When NbTi$_3$AlCa$_5$Si$_5$O$_{25}$ [#2] is calculated with r2SCAN shifted to the HSE06 gap, the photon energy hν at the 1 per micron onset of direct absorption is 4.84 eV, the calculated blueshift of the absorption onset from the bandgap is 0.18 eV, the photon energy hν at the 10 per micron onset of direct absorption is 5.04 eV, the α$_{dir}$(589 nm) is 0.00 per μm and the ideal solar cell efficiency for a 0.5 μm thick absorber with direct absorption only is 0.0 %.
When Al$_3$Pt$_{12}$Ta [#123] is calculated with DFT-r2SCAN, the DOS at the Fermi level is 0.45 per eV per atom.